Calculated properties

r²SCAN+U gives CuScTi₁₁O₂₄ (P1̄) a density ρ of 3.98 g/cm3 and an E_compound − E_competing phases of 34 meV per atom.
r2SCAN meta-GGA predicts that ScNi2 (Fd-3m) has a density ρ of 6.71 g/cm3, an E_compound − E_competing phases of -65 meV per atom, a crystal binding energy relative to isolated atoms of 4.93 eV per atom and a DOS at the Fermi level of 0.63 per eV per atom.
r2SCAN meta-GGA gives Tc₂MnB (Cmcm) a density ρ of 9.18 g/cm3, an E_compound − E_competing phases of -11 meV per atom, a crystal binding energy relative to isolated atoms of 5.78 eV per atom and a DOS at the Fermi level of 0.50 per eV per atom.
r²SCAN+rVV10 gives Y4Bi3Te (I4/mmm) a density ρ of 7.51 g/cm3, an E_compound − E_competing phases of -3 meV per atom, a crystal binding energy relative to isolated atoms of 4.70 eV per atom and a DOS at the Fermi level of 0.25 per eV per atom.
r²SCAN+D4 gives GeSbSe (Pnna) a density ρ of 5.04 g/cm3 and an E_compound − E_competing phases of 7 meV per atom.
r²SCAN+D3(BJ) predicts that TaNbTe (P4mm) has a density ρ of 10.42 g/cm3, an average nearest-neighbor distance ⟨dNN⟩ of 2.864 Å, a lattice constant a of 3.461 Å, a lattice parameter c of 10.68 Å and a Te-site bond length averaged over the 5 nearest neighbours of 2.888 Å.
r2SCAN meta-GGA gives MnAl₃ (P6̄m2) a density ρ of 3.77 g/cm3, an E_compound − E_competing phases of 66 meV per atom, a crystal binding energy relative to isolated atoms of 3.66 eV per atom and a DOS at the Fermi level of 0.33 per eV per atom. Experimentally, MnAl3 (phase not stated) has a density of 3.896 g/cm³ (X-ray).
r2SCAN meta-GGA gives Mo-Y-Ti metallic glass (24 at.% Y and 16 at.% Ti, balance Mo) (remark: a learned potential made the glass) a density ρ of 7.29 g/cm3.
r²SCAN+rVV10 predicts that a-Te-Se-Ge (23 at.% Se and 22 at.% Ge, balance Te) (remark: a learned potential made the glass) has a density ρ of 5.116 g/cm3, a Young's modulus E of 17.765 GPa, a mean coordination of 2.503, an average bond distance of 2.597 Å and a formation energy per atom of -0.011 eV per atom.
r2SCAN meta-GGA gives Sn₂PSe (R3̄m) a density ρ of 6.01 g/cm3, an E_compound − E_competing phases of 87 meV per atom, a crystal binding energy relative to isolated atoms of 3.26 eV per atom and a DOS at the Fermi level of 0.46 per eV per atom.
r2SCAN meta-GGA gives BaPdPtGe₂ (I4̄m2) a density ρ of 8.67 g/cm3.
r2SCAN meta-GGA gives SrMo₂O₆ (R3̄) a density ρ of 4.53 g/cm3, an E_compound − E_competing phases of 186 meV per atom and a crystal binding energy relative to isolated atoms of 5.71 eV per atom.